Within PBEsol, BaIr<sub>8</sub>P<sub>4</sub> (I4/m, no. 87) is found to have a unit cell volume (Z = 2) of 421.8 Å³ and a volume per atom of 16.22 Å³.
B<sub>5</sub>P<sub>3</sub>As<sub>2</sub> (C2, no. 5) was studied in PET-MAD-S 1.6 (machine-learned potential), where its unit cell volume (Z = 2) equals 248.4 Å³ and its volume per atom equals 12.42 Å³.
Within PET-OMat-S+D3(BJ) (machine-learned potential), Bi<sub>2</sub>Te<sub>3</sub> (R-3m, no. 166) is found to have a unit cell volume (hexagonal axes) of 507.6 Å³, a number of formula units Z of 3 and a volume per atom of 33.84 Å³.
Within r²SCAN, Y<sub>4</sub>MnCoSi<sub>4</sub> (P2<sub>1</sub>/m, no. 11) is found to have a unit cell volume of 391.0 Å³ and a number of formula units Z of 2.
Within r²SCAN+rVV10, Li<sub>3</sub>AlN<sub>2</sub> (Ia-3, no. 206) is found to have a unit cell volume (Z = 16) of 833.3 Å³.
Within r²SCAN, SrGe<sub>3</sub> (I4/mmm, no. 139) is found to have a unit cell volume (32 atoms) of 729.0 Å³ and a volume per atom of 22.78 Å³.
Within r²SCAN, Ni7PtSn8 (P-3m1) is found to have a unit cell volume of 279.3 Å³ and a number of atoms in the cell of 16.
Within LDA, CaGeCl4 (C2/m) is found to have a unit cell volume (Z = 2) of 293.3 Å³ and a volume per atom of 24.44 Å³.
Within MS2, A-type Y<sub>2</sub>O<sub>3</sub> (P-3m1, no. 164) is found to have a unit cell volume of 67.28 Å³ and a number of formula units Z of 1.
MoW<sub>3</sub>Cr<sub>2</sub>Pd<sub>2</sub>N<sub>2</sub> (Fmmm, no. 69) was studied in r²SCAN, where its unit cell volume (40 atoms) equals 514.9 Å³ and its volume per atom equals 12.87 Å³.
Within PBEsol, rhombohedral BiAlO3 (R3c) is found to have a unit cell volume (hexagonal axes) of 329.2 Å³ and a number of formula units Z of 6.
Within r²SCAN+rVV10, Cu<sub>2</sub>Te (P2<sub>1</sub>/c, no. 14) is found to have a unit cell volume (Z = 4) of 226.1 Å³.
Within SevenNet-0 (machine-learned potential), Sc6Sn2O (Fm-3m) is found to have a unit cell volume (36 atoms) of 724.5 Å³.
Within PBEsol, TaMoAu<sub>2</sub> (Pmmm, no. 47) is found to have a unit cell volume (4 atoms) of 65.45 Å³ and a volume per atom of 16.36 Å³.
BiSbCl<sub>4</sub> (P2<sub>1</sub>, no. 4) was studied in r²SCAN+rVV10, where its unit cell volume equals 353.2 Å³ and its number of formula units Z equals 2.
Within r²SCAN, ordered Ga<sub>0.5</sub>Al<sub>0.5</sub>Sb (Pmc2<sub>1</sub>, no. 26) is found to have a unit cell volume of 233.7 Å³ and a number of atoms in the cell of 8.